Compound	Symmetry	Method	Remark	Magnetic moment [μB/formula unit]
GaAgBr₄	I4₁/a	r²SCAN+rVV10	-	0.00
RuTiSr₂O₆	P4/mmm	TPSS	doubtful	0.28
AlMn₃N	Pm3̄m	r2SCAN meta-GGA	-	0.00
Li₄SeO₅	C2/c	HSE06 hybrid DFT	-	0.00
Os₃Zr	Pm3̄m	r2SCAN meta-GGA	-	0.00
K₃Br₂Cl	P3̄m1	r2SCAN meta-GGA	-	0.00
MnNaTe₂	Fd3̄m	r2SCAN meta-GGA	-	4.0
LuKOF₂	P4/mmm	GGA-PBE	-	0.00